r²SCAN+rVV10 run on Cmcm Ta3N5(110) on Pcca BiGaO3(001) finished: work of interfacial separation = 1.58 J m-2, shortest nearest-neighbour distance across the interface = 1.94 Å, interfacial dipole energy = -0.257 eV
DFT (r2SCAN) run on Pr4Y3Ni3 (P63mc) finished: formation energy = -0.16 eV/atom